Simulation summary

Q: What does HSEsol give for indium bismuthide (P4/nmm, No. 129)?
A: The volume of the unit cell is 117.4 Å³ and the number of atoms in the cell is 4.

Task: estimate the MACE-MPA-0 (machine-learned potential) result for MoCr2Ge (Ama2).
Answer: volume of the unit cell 212.6 Å³ and number of atoms in the cell 16

Q: What does SevenNet-l3i5 (machine-learned potential) give for Ni3Cu2Ga (C2/m, No. 12) (remark: doubtful)?
A: The volume of the unit cell is 137.2 Å³ and the number of atoms in the cell is 12.

Task: estimate the rVV10 result for MnBr2 (C2/m).
Answer: volume of the unit cell 160.0 Å³ and number of atoms in the cell 6

Q: What does DFT-PBEsol give for AuGaS2 (I-42d, No. 122)?
A: The volume of the unit cell (Z = 4) is 332.0 Å³.

Task: estimate the r2SCAN+D4 result for Sb6SSe3Te5 (Cm).
Answer: volume of the unit cell (30 atoms) 914.7 Å³

Q: What does optB86b-vdW give for nitrosyl fluoride (P2_1/m, No. 11)?
A: The volume of the unit cell is 84.66 Å³ and the number of formula units Z is 2.

Task: estimate the DFT-PBEsol result for AgGaTe2 (I4/mcm).
Answer: volume of the unit cell (16 atoms) 396.0 Å³